Computed values

Q: What does r2SCAN meta-GGA give for Eu2Sn3O8 (europium tin oxide) (space group C2/m, monoclinic)?
A: The volume of the unit cell is 385.6 Å³ and the number of formula units Z is 2.

Task: estimate the PET-OMat-S (machine-learned potential) result for TaNbP2 (tantalum niobium phosphide) (space group Pc, monoclinic).
Answer: unit cell volume 128.3 Å³ and number of formula units Z 2

Task: estimate the r²SCAN+rVV10 result for KCaPrBr6 (space group P-31c).
Answer: cell volume V (18 atoms) 660.1 Å³

Q: What does PET-OMat-S (machine-learned potential) give for ScRhCu2 intermetallic (space group I4/mmm, tetragonal)?
A: The conventional cell volume (8 atoms) is 114.5 Å³.